First-principles data

DFT (r2SCAN) gives Ag1 Pd1 Sc2 (#225) a G of 32.8 GPa, a tensile modulus of 89.2 GPa, a Poisson's ratio ν of 0.36, a calculated density of 6.70 g/cm³, a bulk modulus under hydrostatic loading of 105 GPa and a universal anisotropy index A^U of 0.14.
DFT (r2SCAN) gives Co1 Sb2 Ti6 (#189) a G of 68.8 GPa, a tensile modulus of 174 GPa, a Poisson's ratio ν of 0.26, a calculated density of 6.26 g/cm³, a bulk modulus under hydrostatic loading of 121 GPa and a universal anisotropy index A^U of 0.23.
DFT (r2SCAN) gives Hf3 N1 Pb1 (#63) a G of 59 GPa and a tensile modulus of 151 GPa.
DFT (r2SCAN) gives Ga1 Mg3 Pt2 Y3 (#189) a G of 16.7 GPa, a tensile modulus of 46.6 GPa, a Poisson's ratio ν of 0.40, a calculated density of 6.82 g/cm³, a bulk modulus under hydrostatic loading of 71.8 GPa and a universal anisotropy index A^U of 25.
r²SCAN+rVV10 gives La2 Sb1 Te1 (#166) a G of 31.6 GPa, a tensile modulus of 80.4 GPa, a Poisson's ratio ν of 0.27, a calculated density of 6.38 g/cm³, a bulk modulus under hydrostatic loading of 58.7 GPa and a universal anisotropy index A^U of 2.3.
DFT (r2SCAN) gives Cu4 Y1 Zn8 (#139) a G of 40.7 GPa, a tensile modulus of 109 GPa, a Poisson's ratio ν of 0.34, a calculated density of 7.78 g/cm³, a bulk modulus under hydrostatic loading of 111 GPa and a universal anisotropy index A^U of 0.74.
DFT (r2SCAN) gives Cr1 Pd9 Sc2 (#123) a G of 58.6 GPa, a tensile modulus of 157 GPa, a Poisson's ratio ν of 0.34, a calculated density of 9.88 g/cm³, a bulk modulus under hydrostatic loading of 160 GPa and a universal anisotropy index A^U of 1.4.
DFT (r2SCAN) predicts that Mg6PdO8 (Fm-3m) has a G of 107 GPa, a tensile modulus of 258 GPa, a Poisson's ratio ν of 0.21, a calculated density of 4.22 g/cm³, a bulk modulus under hydrostatic loading of 147 GPa and a universal anisotropy index A^U of 0.04.
r²SCAN+rVV10 predicts that Ga1 Ir1 Mo1 (#216) has a G of 79 GPa and a tensile modulus of 212 GPa.
DFT (r2SCAN) gives Cu4 In1 Y5 (#123) a G of 35.3 GPa, a tensile modulus of 91.0 GPa, a Poisson's ratio ν of 0.29, a calculated density of 6.16 g/cm³, a bulk modulus under hydrostatic loading of 71.9 GPa and a universal anisotropy index A^U of 0.06.
DFT (r2SCAN) predicts that C1 Ga1 Sm3 (#221) has a G of 56.2 GPa, a tensile modulus of 134 GPa, a Poisson's ratio ν of 0.20, a calculated density of 7.15 g/cm³, a bulk modulus under hydrostatic loading of 73.5 GPa and a universal anisotropy index A^U of 0.05.
DFT (r2SCAN) predicts that CrAuAl2 (P4/mmm) has a G of 71.7 GPa, a tensile modulus of 180 GPa, a Poisson's ratio ν of 0.26, a calculated density of 8.36 g/cm³, a bulk modulus under hydrostatic loading of 122 GPa and a universal anisotropy index A^U of 0.26.